Simulation summary

We ran isotropic Eliashberg theory in PBEsol on the nickel indium phosphide Ni<sub>5</sub>InP in P4/mmm, tetragonal and found that its superconducting transition temperature from isotropic Eliashberg theory is 0.0 K. We ran isotropic Eliashberg theory in PBEsol on the thallium lead selenide TlPb<sub>3</sub>Se<sub>4</sub> in Pm-3m, cubic and found that its superconducting transition temperature from isotropic Eliashberg theory is 7.0 K. When intermetallic La<sub>2</sub>Cu<sub>2</sub>In in P4/mbm, tetragonal is calculated with isotropic Eliashberg theory in PBEsol, the superconducting transition temperature from isotropic Eliashberg theory is 1.4 K. When the actinium copper iodide Ac<sub>2</sub>Cu<sub>2</sub>I in P-6m2, hexagonal is calculated with isotropic Eliashberg theory in PBEsol, the superconducting transition temperature from isotropic Eliashberg theory is 0.1 K.